Simulation summary

Calculations on L12 Mn3Ge with HSE06 hybrid DFT (remark: doubtful) yield a volume of 16.8 Å³ per atom.
Calculations on hexagonal BN(0001) with a cubic CoSi2(111) overlayer with r²SCAN+rVV10 yield a shortest distance across of 3.46 Å and an interface dipole of 0.49 eV.
With r²SCAN+rVV10, we obtain for Au3Rb6BrCl2 [No. 12] a nearest neighbours (Rb–Cl) of 3.28 Å, a nearest neighbours (Rb–Br) of 3.37 Å and a nearest neighbours (Rb–Au) of 3.38 Å.
With r2SCAN meta-GGA, we obtain for ZrCuP [P-6m2] a mean Bader charge (Zr) of 1.64 e, a mean Bader charge (Cu) of -0.41 e and a mean Bader charge (P) of -1.22 e.
With PET-OMAD-S (machine-learned potential), we obtain for YInAl2N4 [I-4] a shear modulus (Hill average) of 56.72 GPa, a Young's modulus (Hill average) of 151.4 GPa, an elastic constant C11 of 212.4 GPa, an elastic constant C12 of 128.4 GPa, an elastic constant C13 of 132.7 GPa and an elastic constant C33 of 170.9 GPa.
Calculations on AlAuSc [No. 190] with r2SCAN meta-GGA yield a colour CIELAB (L*) of 79, a colour CIELAB (a*) of -2, a colour CIELAB (b*) of 2 and a colour CIELAB (C*) of 3.
With r²SCAN+U, we obtain for Ba2MnO6H6 [No. 14] a shear modulus of 20.4 GPa, a Young's modulus of 53.0 GPa, a Poisson ratio of 0.30, a density of 4.35 g/cm³, a hydrostatic bulk modulus of 44.0 GPa and a universal anisotropy index of 1.0.
With r2SCAN meta-GGA, we obtain for a Ta3InO9(102) slab [No. 11] (terminated by 2 O, with O beneath, from the bulk band edges) a surface ionization energy of 7.45 eV.
Calculations on Li4Ge9O20 [No. 88] with r²SCAN+U yield a bulk modulus of 61 GPa.
Calculations on tetragonal ZnSiAs2(101) with an α-Pt2Si(112) overlayer with r²SCAN+rVV10 yield a shortest distance across of 2.43 Å and an interface dipole of 0.63 eV.
Calculations on YTiAu4 [P4/mmm] with r²SCAN + spin-orbit coupling yield an orbital moments (spins along a, Ti) of 0.006 μB.
With r²SCAN+rVV10, we obtain for AuCsBr2F [No. 139] a hole mass (in the ab plane) of 0.067 m_e and a hole mass (along c) of 3.6 m_e.
With r2SCAN meta-GGA, we obtain for Al6Ca5O14 [No. 36] an electron Frohlich coupling of 2.48, an electron polaron binding of 157 meV, an electron polaron mass of 0.74 m_e, a hole Frohlich coupling of 13.6 and a mean longitudinal polar phonon of 61 meV.
With r²SCAN+rVV10, we obtain for C6H7ClN4O2 [No. 15] an energy above hull of 422 meV/atom, a cohesive energy of 4.55 eV/atom and a density of 1.74 g/cm³.
With HSE06 hybrid DFT, we obtain for CuAgNa2Br6 [No. 1] a sizes of the largest moments within atomic spheres (Cu) of 0.52 μB, a sizes of the largest moments within atomic spheres (Ag) of 0.24 μB and a sizes of the largest moments within atomic spheres (Br) of 0.11 μB.
With derived from AMSET without the carriers' screening of phonons (r²SCAN's bands fitted to HSE06's, with spin-orbit coupling), and from the phonons' Boltzmann equation (r²SCAN), we obtain for TaAuCu2Te4 [No. 111] (temperature: 300) a peak figure of merit with electrons at 600 K for the lattice scaled from 300 K of 0.57.
Calculations on a neutral cadmium-site vacancy in CdZr [No. 129] (36-atom simulation cell) with MS-B86bl yield a density of states within about 0.4 eV of the Fermi level of 0.731 states/eV per atom.
With r²SCAN+U+rVV10, we obtain for TiSrTlBr6 [No. 9] an energy above hull of 36 meV/atom, a density of 4.96 g/cm³ and a formation energy with spin-orbit coupling of -1.605 eV/atom.
With r²SCAN+U, we obtain for Ni2SiO4 [No. 227] (temperature: 300 K) a median free path (heat carriers) of 120 nm, a median speed (heat carriers) of 4.4 km/s and a median lifetime (heat carriers) of 26 ps.
With r2SCAN meta-GGA, we obtain for a Mo2Ta5Pd2N6(0001) slab [No. 156] an adsorption energy of whole H2 in r2SCAN of -0.27 eV.
Calculations on Bi2Ga3CuTe2 [No. 115] with PET-MAD-S 1.6 (machine-learned potential) yield a bulk modulus of 46 GPa.
With r2SCAN meta-GGA, we obtain for Sn3YLa4 [No. 140] a sizes of spin moments (with spin-orbit coupling, Y) of 0.33 μB and a net spin moment (with spin-orbit coupling) of 1.59 μB per formula unit.
Calculations on Fe2MgO3 [No. 12] (under 3 GPa) with PET-OMat-S (machine-learned potential) (remark: not the ground state; doubtful) yield a highest zone-centre vibration of the computed cell of 522.2 cm⁻¹.
With r2SCAN meta-GGA, we obtain for SnPt2Rh8 [No. 12] a formation energy of -0.10 eV per atom.